With LDA, we obtain for tetragonal Sc3PtNi2 (No. 123) a cell volume of 92.79 Å³ and a number of atoms in the cell of 6.